First-principles data

Within r2SCAN+rVV10, Ag(111) in contact with Ta3N5(110) is found to have a spacing of 2.10 Å. Within r2SCAN+rVV10, Be(0001) in contact with MgF2(100) is found to have a spacing of 2.99 Å. Sn(100) on Al2O3(01−12) (corundum structure) was studied in r2SCAN+rVV10, where its spacing equals 2.57 Å. Pt3Sn(111) in contact with MgO(110) was studied in r2SCAN+rVV10, where its spacing equals 2.24 Å. Within r2SCAN+rVV10, Pt(111) on LiGaO2(100) (β-NaFeO2 structure) is found to have a spacing of 2.11 Å. Within r2SCAN+rVV10, Os(0001) on Ca-ended CaZrO3(010) (orthorhombic perovskite structure) is found to have a spacing of 2.37 Å. Within r2SCAN+rVV10, Co(0001) on MgO(001) (rock salt structure) is found to have a spacing of 2.52 Å. In(101) in contact with tetragonal zirconia-structured HfO2(101) was studied in r2SCAN+rVV10, where its spacing equals 2.48 Å. Within r2SCAN+rVV10, Sn(100) in contact with Pt2Si(101) is found to have a spacing of 2.15 Å. Within r2SCAN+rVV10, monolayer PdSe2 supported on NbN(100) (remark: the sheet didn't stay whole) is found to have a spacing of 2.618 Å, a work function of the contact of 3.196 eV and a change of vacuum level on adding the sheet of 1.691 eV.